DFT results

[r²SCAN] VMo5 (space group Cmmm): width of the hyperbolic region = 0.00 eV, absorptive part ε_2 of the interband dielectric function averaged from 800 to 2500 nm = 29
[r²SCAN+rVV10] Fe2P-type Pd2Si(10-10)/4H SiC(10-10) junction (remark: this method failed a lab check: work of separation): W_sep = 3.15 J/m²
[HSE06 with spin–orbit coupling] RbLuSe2 (space group R-3m), electrons in the conduction band: thermoelectric power (TEP) at 600 K with doping of 1e+18 per cubic centimetre = -611 μV K⁻¹, thermoelectric power (TEP) at 600 K with doping of 1e+19 per cubic centimetre = -413 μV K⁻¹, thermoelectric power (TEP) at 600 K with doping of 1e+20 per cubic centimetre = -222 μV K⁻¹, thermoelectric power (TEP) at 600 K with doping of 1e+21 per cubic centimetre = -75 μV K⁻¹
[rev-vdW-DF2] Ba2IrPdIn4 (space group Amm2), (010) surface, 9.0 Å film: electronic DOS in a window of about ±0.2 eV centered on the Fermi energy = 0.544 states/eV per atom
[r²SCAN+rVV10 shifted to the HSE06 gap] Rb4LaU3Te8 (space group R-3m): ordinary refractive index at 589 nm = 2.22, refractive index along the c axis at 589 nm = 2.36
[r²SCAN] TaMo3 (space group Cmmm): C_abs/V of a small sphere in water (400–700 nm) = 10 μm²/μm³, C_abs/V of a small sphere in water (700–1350 nm) = 3.9 μm²/μm³
[vdW-DF-C09] YSc4InN6 (space group P-3m1) (remark: doubtful: it includes the strain energy of another functional's geometry): enthalpy of formation = -2.0 eV/atom
[r²SCAN] τ-boride Co21Al2B6: site magnetic moment (max.) = 2.12 μ_B, spontaneous magnetization = 1.08 T, Fermi-level spin polarization magnitude = 56 %, lowest energy among non-FM spin configurations, referenced to FM = 26 meV per magnetic atom